Simulation summary

We ran r²SCAN+rVV10 on PtCrSe4 (C2/m, no. 12) and found that its layer work function is 5.89 eV, its layer thickness between outermost nuclei is 2.96 Å, its layer strain when freed is -4.0 %, its layer spacing in the crystal is 5.31 Å and its shortest contact between layers is 3.34 Å.